DFT results

When horváthite-(Y) (NaY(CO3)F2) is calculated with r²SCAN, the cell volume V is 401.9 Å³ and the number of atoms in the cell is 32. We ran PET-OMat-S (machine-learned potential) on Ti6RhCu (Pmmm) and found that its cell volume V (8 atoms) is 127.3 Å³ and its volume per atom is 15.91 Å³.